Computed values

MgAuAg3 intermetallic in No. 63, (110) surface plane, film thickness 7.9 Å
functional: r²SCAN+SOC
remark: doubtful: the k-mesh, or the interpolation on it, may be too coarse
work function φ: 4.04 eV